We ran r²SCAN+rVV10 on Pm2Br5 (P2_1/m) and found that its density-of-states mass of conduction electrons is 1.9 m_0, its effective DOS N_c (T = 300 K) is 6.3e+19 cm⁻³, its ΔE to next CB (same spin) is 0.00 eV, its m_h is 7.1 m_0, its m_h* (DOS) is 8.5 m_0 and its VB effective density of states at room temperature is 6.2e+20 cm⁻³.